| compound | symmetry | system | functional | remark | result |
|---|---|---|---|---|---|
| CoAl₆Si₂ | P6̄2m | - | r2SCAN | metallic, and in good metals electrons carry most of the heat | electronic contribution to the thermal conductivity at 300 K (Wiedemann–Franz law) 61 W/(m K); ratio of bulk to shear moduli (K/G) 1.53; longitudinal wave velocity 7.59 km/s; transverse speed of sound 4.49 km/s; Debye velocity 4.97 km/s; T_Debye 599 K; minimum lattice thermal conductivity 1.5 W/(m K) |
| CdBe₂Se₃ | Fdd2 | selenium vacancy defect (Vac_Se), Wyckoff 16b, (x, y, z) = (0.0, 0.26, 0.14) | r²SCAN with HSE06 band edges | further charges may be stable | zero-phonon line for electron capture in charge state +2 1.88 eV; reorganization energy for electron capture by the q = +2 defect 1.01 eV; average phonon energy for electron capture in charge state +2 16 meV; lower-bound estimate of the Huang–Rhys parameter S for electron trapping in charge state +2 62.9; classical NMP barrier (e⁻ capture, initial charge state +2) 0.18 eV; photoluminescence peak energy for radiative recombination of a conduction-band electron with the defect in charge state +2 0.86 eV |